## PbMgSe2 [P-6m2]
LDA results
volume of the conventional unit cell: 246.8 Å³
number of formula units Z: 2
volume per atom: 30.85 Å³

## CsIr(PO4)2 [C2/m]
r²SCAN results
unit cell volume (Z = 2): 368.4 Å³

## AlB2-type UB2
vdW-DF3-opt2 results
cell volume (3 atoms): 32.82 Å³

## Hf2N2S [P63/mmc]
r²SCAN results
conventional cell volume (10 atoms): 142.0 Å³
volume per atom: 14.20 Å³

## Y7RhS5 [Cmcm]
r²SCAN results
unit-cell volume (Z = 4): 1168 Å³
volume per atom: 22.47 Å³

## MoPt4 [I4/mmm]
EAM (force field) results
unit-cell volume (Z = 2): 152.2 Å³

## Mn2Co2GaGe [Pmc2_1]
r²SCAN results
unit cell volume: 152.4 Å³
number of atoms in the cell: 12
volume per atom: 12.70 Å³

## Ni5SnSiP3 [Cmc21]
r²SCAN results
unit cell volume: 523.2 Å³
number of formula units Z: 4

## FeCo2Ga4 [I4/mmm]
PET-OMat-S (machine-learned potential) results
cell volume V: 187.7 Å³
number of atoms in the cell: 14
volume per atom: 13.40 Å³

## Nb4W [I4/m]
PET-OMat-S (machine-learned potential) results
conventional cell volume: 178.0 Å³
number of formula units Z: 2

## Ba3Zr3In2C2 [P-4m2]
rev-vdW-DF2 results
unit cell volume: 263.9 Å³
number of formula units Z: 1

## SrTa2O6 [Pnma]
r²SCAN results
volume of the unit cell (36 atoms): 474.5 Å³

## CdSc2InN [P4/mmm]
LDA results
unit cell volume: 86.15 Å³
number of formula units Z: 1

## chalcopyrite CdSiAs2
r²SCAN results
unit cell volume: 383.0 Å³
number of atoms in the cell: 16
volume per atom: 23.94 Å³

## half-Heusler TmPdSb
MACE-MPA-0 (machine-learned potential) results
cell volume V: 279.9 Å³
number of formula units Z: 4

## Ag3TaS4 [P-43m]
r²SCAN results
volume of the unit cell (8 atoms): 225.0 Å³

## Ce3Ga11 [Immm]
PBE results
volume of the conventional unit cell (28 atoms): 563.6 Å³

## AsO2 [C2/m]
HSE06+D3 results
unit cell volume (24 atoms): 308.7 Å³

## ordered Hf0.25Zr0.75C [I4/mmm]
HSE06 results
volume of the unit cell: 204.8 Å³
number of atoms in the cell: 16

## In6AlGaTe8 [Amm2]
r²SCAN results
volume of the unit cell: 1054 Å³
number of formula units Z: 2

## LuCuO2 [R-3m]
PBEsol results
unit-cell volume (hexagonal axes, 12 atoms): 171.6 Å³
volume per atom: 14.30 Å³

## HfPdSe4 [P2/m]
vdW-DF results
unit cell volume (6 atoms): 158.7 Å³
volume per atom: 26.46 Å³

## HgZn3Se3Te [R3m]
Stillinger-Weber (force field) results
volume of the unit cell (hexagonal axes): 608.8 Å³
number of formula units Z: 3
volume per atom: 25.37 Å³

## skippenite (Bi2Se2Te) [R-3m]
r2SCAN+D3(BJ) results
volume of the conventional unit cell (hexagonal axes, Z = 3): 462.4 Å³
volume per atom: 30.83 Å³

## IrWSe5 [P2_1/m]
r2SCAN+rVV10 results
unit cell volume (Z = 2): 296.8 Å³

## Pt3CoGeSi3 [Pm]
r²SCAN results
volume of the unit cell (Z = 1): 115.8 Å³

## BaMgHg [P4/nmm]
r²SCAN results
cell volume V: 195.4 Å³
number of formula units Z: 2
volume per atom: 32.56 Å³

## Ni2TaAl3 [Cmmm]
r²SCAN results
volume of the unit cell: 163.0 Å³
number of formula units Z: 2

## ErNbN2 [Pnma]
r²SCAN results
volume of the unit cell: 197.1 Å³
number of atoms in the cell: 16
volume per atom: 12.32 Å³

## Hg2Cd2SeTe3 [P3m1]
PBE0 results
cell volume V: 269.7 Å³
number of formula units Z: 1

## PbSn4ZnSe6 [P2/m]
PET-OMat-S (machine-learned potential) results
unit-cell volume (12 atoms): 325.3 Å³

## MgHfZn [I4mm]
r²SCAN results
unit-cell volume (Z = 2): 113.2 Å³